r2SCAN with HSE06 band edges gives a Ce atom occupying a Zn lattice site (CeZn) in ilmenite zinc tin trioxide (at the allowed chemical potentials that minimize its formation energy) (remark: further charges may be stable) a formation energy with Fermi level at valence band top (charge +2) of -4.69 eV. r2SCAN with HSE06 band edges predicts that N on S's site in Cu2ZnSnSeS3 [P1] (site 1a at 0.11 0.65 0.74, in the growth that favours it most) (remark: further charges may be stable) has a formation energy with Fermi level at valence band top (charge -1) of 3.23 eV. r2SCAN with HSE06 band edges gives a Pm atom occupying a K lattice site (PmK) in KHfS2F [P21/m] (at the allowed chemical potentials that minimize its formation energy) (remark: further charges may be stable) a formation energy with Fermi level at valence band top (charge +2) of -3.06 eV. r2SCAN with HSE06 band edges predicts that H in an interstitial position (H_i) in Cu2ScGaO4 [P-3m1] (at the allowed chemical potentials that minimize its formation energy) has a formation energy with Fermi level at valence band top (charge 0) of 1.71 eV and a formation energy with Fermi level at valence band top (charge -1) of 3.96 eV. r2SCAN with HSE06 band edges predicts that a Sb atom occupying a Ge lattice site (SbGe) in Ag2HgGeS4 [Pc] (at the allowed chemical potentials that minimize its formation energy) (remark: further charges may be stable) has a formation energy with Fermi level at valence band top (charge +1) of -0.37 eV and a formation energy with Fermi level at valence band top (charge -1) of 2.00 eV. r2SCAN with HSE06 band edges gives an Al atom occupying a Sn lattice site (AlSn) in barium hexafluorostannate [R-3] (at the allowed chemical potentials that minimize its formation energy) (remark: further charges may be stable) a formation energy with Fermi level at valence band top (charge -1) of 3.85 eV. r2SCAN with HSE06 band edges gives interstitial Sr (Sr_i) in Sr5Ga6O14 [P21/c] (at the allowed chemical potentials that minimize its formation energy) (remark: further charges may be stable) a formation energy with Fermi level at valence band top (charge +2) of -3.68 eV. r2SCAN with HSE06 band edges predicts that V on Mg's site in MgGa2SiN4 [I-42m] (in the growth that favours it most) has a formation energy with Fermi level at valence band top (charge +3) of -3.14 eV, a formation energy with Fermi level at valence band top (charge +2) of -2.78 eV, a formation energy with Fermi level at valence band top (charge +1) of -1.33 eV, a formation energy with Fermi level at valence band top (charge 0) of 2.02 eV and a formation energy with Fermi level at valence band top (charge -1) of 6.44 eV.